Task: estimate the r²SCAN result for Sr2GaTaO6 [C2/m] (at 600 K).
Answer: lattice thermal conductivity (a) 2.6 W/(m K), lattice thermal conductivity (b) 2.6 W/(m K) and lattice thermal conductivity (c) 2.8 W/(m K)

Task: estimate the r²SCAN result for Ag2BaInPd [Imm2].
Answer: field gradient Vzz (Ba) 5.28 ×10²¹ V/m², field gradient's asymmetry (Ba) 0.42, quadrupole coupling size (Ba) 30.1 MHz, highest NQR line (Ba) 15.5 MHz, field gradient Vzz (Pd) -4.50 ×10²¹ V/m² and field gradient's asymmetry (Pd) 0.51